When In3Al3As5Sb [Cm] is calculated with r2SCAN, the hole mass (harmonic mean over directions) is 0.162 m_e.